crystal, symmetry, method, result
Ge3Si13, P1, r²SCAN, electron density of states mass 1.1 m_e; effective density of conduction states at 300 K 2.8e+19 per cm³; distance to the next conduction band 0.10 eV; hole mass 0.33 m_e; hole density of states mass 0.92 m_e; effective density of valence states at 300 K 2.2e+19 per cm³
monoclinic CsFe₄HC₁₃O₁₃, No. 9, r²SCAN+rVV10, electron density of states mass 21 m_e; effective density of conduction states at 300 K 2.4e+21 per cm³; distance to the next conduction band 0.00 eV; hole density of states mass 24 m_e; effective density of valence states at 300 K 2.9e+21 per cm³; distance to the next valence band 0.00 eV
beta-TiBr3, P63/mcm, r²SCAN+U+rVV10, electron density of states mass 14 m_e; effective density of conduction states at 300 K 1.3e+21 per cm³; distance to the next conduction band of its spin 0.00 eV; hole mass 2.7 m_e; hole density of states mass 5.9 m_e; effective density of valence states at 300 K 3.6e+20 per cm³
triclinic C₁₆H₁₂N₂S₄, No. 2, r²SCAN+rVV10, electron density of states mass 3.1 m_e; effective density of conduction states at 300 K 1.4e+20 per cm³; distance to the next conduction band 0.11 eV; hole mass 2.1 m_e; hole density of states mass 2.9 m_e; effective density of valence states at 300 K 1.2e+20 per cm³
orthorhombic Cu₂BaSiS₄, No. 23, r²SCAN, electron density of states mass 0.47 m_e; effective density of conduction states at 300 K 8.2e+18 per cm³; distance to the next conduction band 1.07 eV; hole mass 0.65 m_e; hole density of states mass 0.66 m_e; effective density of valence states at 300 K 1.3e+19 per cm³
C12H10Cl2HgN4, P-1, r²SCAN+rVV10, electron density of states mass 5.2 m_e; effective density of conduction states at 300 K 3e+20 per cm³; distance to the next conduction band 0.06 eV; hole mass 3.5 m_e; hole density of states mass 6.1 m_e; effective density of valence states at 300 K 3.7e+20 per cm³
cubic Al₅Bi₃S₁₂, No. 230, r²SCAN, electron density of states mass 2.8 m_e; effective density of conduction states at 300 K 1.2e+20 per cm³; distance to the next conduction band 0.00 eV; hole mass 3.3 m_e; hole density of states mass 8.5 m_e; effective density of valence states at 300 K 6.2e+20 per cm³
LuYO3, C2, r²SCAN, electron density of states mass 0.50 m_e; effective density of conduction states at 300 K 8.9e+18 per cm³; distance to the next conduction band 0.59 eV; hole mass 4.9 m_e; hole density of states mass 7.7 m_e; effective density of valence states at 300 K 5.4e+20 per cm³
orthorhombic PbSO₃ (lead(II) sulfite), No. 62, r²SCAN, electron density of states mass 3.5 m_e; effective density of conduction states at 300 K 1.6e+20 per cm³; distance to the next conduction band 0.00 eV; hole mass 4.7 m_e; hole density of states mass 7.5 m_e; effective density of valence states at 300 K 5.1e+20 per cm³
TbCrTeO6, P-31c, r²SCAN+U, electron density of states mass 0.92 m_e; effective density of conduction states at 300 K 2.2e+19 per cm³; distance to the next conduction band of its spin 0.00 eV; hole mass 4.6 m_e; hole density of states mass 5.6 m_e; effective density of valence states at 300 K 3.3e+20 per cm³
triclinic Mo₄UNa₆O₁₈, No. 2, r²SCAN, electron density of states mass 28 m_e; effective density of conduction states at 300 K 3.8e+21 per cm³; distance to the next conduction band 0.00 eV; hole mass 29 m_e; hole density of states mass 14 m_e; effective density of valence states at 300 K 1.4e+21 per cm³
C9H9N3O6RbS2V, P-1, r²SCAN+rVV10, electron density of states mass 13 m_e; effective density of conduction states at 300 K 1.2e+21 per cm³; distance to the next conduction band 0.00 eV; hole mass 7.6 m_e; hole density of states mass 7.6 m_e; effective density of valence states at 300 K 5.3e+20 per cm³